PET-OMAD-S+D3(BJ) (machine-learned potential) gives CaSrNBr (space group R-3m) (on the lattice of SrCaNI) (remark: without LO-TO splitting) a maximum zone-center phonon frequency (no LO-TO splitting) of 464 1/cm. HSE06 gives AmAl₂Cl₈ (space group P2/c) a calculated minimum direct energy gap of 3.07 eV and a calculated SOC-corrected band gap of 2.42 eV. r2SCAN+rVV10 shifted to the HSE06 gap gives C₁₉H₁₄N₂O₄ (space group P-1) a zero-frequency electronic refractive index of 2.05, an electronic contribution to the dielectric constant of 4.19, a real part of the complex refractive index at 589 nm of 2.41, a long-wavelength Δn of 0.974, a birefringence value (Δn) at λ = 589 nm of 1.683 and a direct-transition absorption onset at α = 1 × 10⁴ cm⁻¹ of 2.23 eV. r²SCAN predicts that ZnSc2SnN4 (space group Pm) has a volumetric mass density of 4.886 g cm⁻³, a mean NN distance of 2.056 Å, a lattice constant a of 5.344 Å, a length of lattice vector b of 3.475 Å, a cell parameter along the c axis of 6.040 Å and a cell angle beta (conventional cell) of 90.07 °. r²SCAN gives ZnPtSr (space group P-6m2) a bulk modulus of 65 GPa. r²SCAN predicts that TbHfTaN4 (space group Pbca) (remark: 4f levels left out) has a calculated band gap of 0.47 eV. PBEsol predicts that Al₃NPAs (space group Imm2) (-1% biaxial strain in the (001) plane) has a strain energy E_s of 1.541 meV/atom and a mean in-plane stress σ_∥ (positive = tensile) of -1.456 GPa. TPSSh predicts that Ag₃RbS₂ (space group C2/m) has a calculated band gap of 0.98 eV. r²SCAN gives FeSeS (space group P2₁/c) a magnitude of the S quadrupole coupling constant of 23.4 MHz and a maximum sulfur nuclear quadrupole resonance (NQR) frequency of 11.8 MHz. r2SCAN+U ΔSCF, scaled to measurement predicts that MgSrSi₂O₆ (space group C2/c) has a predicted lowest 4f → 5d excitation energy of Eu²⁺ of 3.04 eV. r²SCAN gives amorphous Ga₀.₅Si₀.₃Ge₀.₂O₁.₇₅ (remark: a learned potential made the glass) a static dielectric constant ε_0 of 7.48. r²SCAN gives Ir₆Ti₅Mg (space group Immm) a calculated band gap of 0.00 eV.